When YMoO3 (Pnma) is calculated with r2SCAN+U, the cell volume V is 247.4 Å³, the number of atoms in the cell is 20 and the volume per atom is 12.37 Å³. We ran r2SCAN+rVV10 on La4Bi2O (I4mm) and found that its cell volume V (Z = 2) is 415.8 Å³ and its volume per atom is 29.70 Å³.